r2SCAN+rVV10 gives triclinic C$_{10}$H$_9$AgF$_3$N$_3$O$_3$S in P$\bar{1}$ a mean Bader basin volume (Ag) of 21.4 Å³, a mean Bader basin volume (C) of 9.3 Å³, a mean Bader basin volume (O) of 17.5 Å³, a mean Bader basin volume (N) of 17.7 Å³, a mean Bader basin volume (H) of 6.0 Å³ and a mean Bader basin volume (S) of 4.7 Å³. r2SCAN predicts that YRhAu2 in P4/mmm has a mean Bader basin volume (Y) of 13.0 Å³, a mean Bader basin volume (Rh) of 18.6 Å³ and a mean Bader basin volume (Au) of 20.4 Å³. r2SCAN gives cubic Co$_4$InNb in F$\bar{4}$3m a mean Bader basin volume (Nb) of 14.4 Å³, a mean Bader basin volume (Co) of 12.3 Å³ and a mean Bader basin volume (In) of 16.1 Å³. r2SCAN predicts that tetragonal Al$_2$MgRh$_2$ in P4/mbm has a mean Bader basin volume (Mg) of 6.2 Å³, a mean Bader basin volume (Rh) of 27.2 Å³ and a mean Bader basin volume (Al) of 7.0 Å³.